With r2SCAN+U, we obtain for BaCaNiF6 (space group P-31c) a principal EFG component Vzz at the F site of 5.18 ×10²¹ V/m² and an asymmetry parameter η of the F EFG tensor of 0.29.

With r2SCAN+rVV10, we obtain for YbYSe3 (space group Cmcm, orthorhombic) a principal EFG component Vzz at the Y site of -5.40 ×10²¹ V/m² and an asymmetry parameter η of the Y EFG tensor of 0.98.

Calculations on Ba2Zn2In (space group Immm, orthorhombic) with r2SCAN yield a principal EFG component Vzz at the Ba site of 0.94 ×10²¹ V/m², an asymmetry parameter η of the Ba EFG tensor of 0.54, a magnitude of e²qQ/h at the Ba site of 5.38 MHz, a frequency of the uppermost Ba NQR line of 2.82 MHz, a principal EFG component Vzz at the Zn site of 4.65 ×10²¹ V/m² and an asymmetry parameter η of the Zn EFG tensor of 0.90.

Calculations on Sc3Ni2Al7 (space group R-3m) with r2SCAN yield a principal EFG component Vzz at the Ni site of 1.10 ×10²¹ V/m², an asymmetry parameter η of the Ni EFG tensor of 0.00, a magnitude of e²qQ/h at the Ni site of 4.30 MHz and a frequency of the uppermost Ni NQR line of 2.15 MHz.

With r2SCAN+U, we obtain for BaHo2CuO5 (space group Pnma) a principal EFG component Vzz at the Ba site of 11.5 ×10²¹ V/m², an asymmetry parameter η of the Ba EFG tensor of 0.06, a magnitude of e²qQ/h at the Ba site of 65.5 MHz, a frequency of the uppermost Ba NQR line of 32.8 MHz, a principal EFG component Vzz at the Cu site of -13.5 ×10²¹ V/m² and an asymmetry parameter η of the Cu EFG tensor of 0.02.

Calculations on Na3Tl3HgCl8 (space group R-3m, rhombohedral) with r2SCAN+rVV10 yield a principal EFG component Vzz at the Na site of 0.21 ×10²¹ V/m², an asymmetry parameter η of the Na EFG tensor of 0.07, a magnitude of e²qQ/h at the Na site of 0.519 MHz, a frequency of the uppermost Na NQR line of 0.260 MHz and a principal EFG component Vzz at the Tl site of -7.64 ×10²¹ V/m².

With r2SCAN+rVV10, we obtain for Rb3Sc2PuS6 (space group C2/m, monoclinic) a principal EFG component Vzz at the Sc site of 0.59 ×10²¹ V/m², an asymmetry parameter η of the Sc EFG tensor of 0.22, a magnitude of e²qQ/h at the Sc site of 3.17 MHz and a frequency of the uppermost Sc NQR line of 0.675 MHz.

Calculations on Hg2In2ZrCl6 (space group C2/m, monoclinic) with r2SCAN+rVV10 yield a principal EFG component Vzz at the In site of -2.48 ×10²¹ V/m², an asymmetry parameter η of the In EFG tensor of 0.82, a magnitude of e²qQ/h at the In site of 46.3 MHz, a frequency of the uppermost In NQR line of 7.29 MHz, a principal EFG component Vzz at the Zr site of 2.23 ×10²¹ V/m² and an asymmetry parameter η of the Zr EFG tensor of 0.62.